Calculated properties

compound	space group	case	method	result
La(SeO4)F	C2/m	-	r2SCAN	maximum phonon frequency 993 cm^-1; highest long-wavelength LO phonon frequency ω_LO 993 cm^-1; average phonon frequency 349 cm^-1; Debye characteristic temperature from the first moment of the phonon spectrum 669 K; maximum phonon gap 295 cm^-1; zero-point energy (ZPE) 64.8 meV atom⁻¹
YFe4Ni8	I4/mmm	-	r2SCAN	magnetization 1.20 T; degree of spin polarisation at the Fermi energy -69 %
Pb3Sn2S2Se3	R3m	-	PBEsol	E_f -0.51 eV per atom
WSe4	P4/mcc	-	PBEsol	mean atomic volume 21.8 Å^3/atom
Cd4Hg2S4TeSe	P1	-	PBEsol	lowest zone-center optical phonon frequency (negative if imaginary) 27.46 cm^-1
CaAgGaF6	P-31c	n-type conduction	HSE06+SOC	maximum power factor divided by relaxation time at 300 K 3.0 ×10¹⁰ W/(m K² s); maximum power factor divided by relaxation time at 600 K 8.8 ×10¹⁰ W/(m K² s)
Sr2LaTa3O11	Immm	-	r2SCAN	zz component of the Sr electric-field-gradient tensor in its principal axis system 10.8 ×10²¹ V/m²; quadrupole asymmetry parameter for strontium 0.63; magnitude of the Sr quadrupole coupling constant 79.8 MHz; highest pure quadrupole resonance frequency of strontium 12.9 MHz; zz component of the La electric-field-gradient tensor in its principal axis system 9.45 ×10²¹ V/m²; quadrupole asymmetry parameter for lanthanum 0.70
SrRhAl9	P63/mmc	-	r2SCAN	zz component of the Sr electric-field-gradient tensor in its principal axis system -1.75 ×10²¹ V/m²; quadrupole asymmetry parameter for strontium 0.00; magnitude of the Sr quadrupole coupling constant 12.9 MHz; highest pure quadrupole resonance frequency of strontium 2.15 MHz; zz component of the Rh electric-field-gradient tensor in its principal axis system -0.90 ×10²¹ V/m²; quadrupole asymmetry parameter for rhodium 0.00
PdAuTe4	P2/m	-	r2SCAN+rVV10	shortest Pd–Te bond length 2.73 Å; shortest Au–Te bond length 2.74 Å
Mg2Pd(11-20) surface	P6222	-	r2SCAN	surface formation energy 0.98 J/m2
BaSrPdO3	C2/m	-	r2SCAN shifted to the HSE06 gap	theoretical absorption edge offset above E_g 1.35 eV; photon energy at which the direct absorption coefficient reaches 10 μm⁻¹ 3.54 eV; direct absorption coefficient at 589 nm 0.00 per μm; maximum theoretical PV efficiency for a 0.5-micrometer-thick absorber (direct absorption only) 3.0 %
SnTeI6	C2/m	-	r2SCAN+rVV10	400–700 nm absorption cross section per volume of a sphere in water in the small-particle limit 25 μm²/μm³; 700–1350 nm absorption cross section per volume of a sphere in water in the small-particle limit 4.3 μm²/μm³